Rb2TcI6 (space group Fm-3m) was studied in r2SCAN+rVV10, where its mean-field estimate of the ordering temperature equals 32 K, its θ_CW equals -95 K, its total magnon bandwidth W_mag equals 11 meV and its maximum spin wave speed c_max equals 9.3 km/s.
K2CoS2 (space group Ibam) was studied in DFT-r2SCAN, where its mean-field estimate of the ordering temperature equals 430 K, its θ_CW equals -419 K, its total magnon bandwidth W_mag equals 82 meV, its maximum spin wave speed c_max equals 38 km/s and its lowest magnon propagation speed equals 1.8 km/s.
Within DFT-r2SCAN, Hf2Co2Ni (space group Immm) is found to have a mean-field estimate of the ordering temperature of 277 K, a θ_CW of 178 K and a total magnon bandwidth W_mag of 581 meV.
Sr2FeInO5 (space group Cmc21) was studied in DFT-r2SCAN, where its mean-field estimate of the ordering temperature equals 502 K, its θ_CW equals -502 K, its total magnon bandwidth W_mag equals 55 meV and its maximum spin wave speed c_max equals 28 km/s.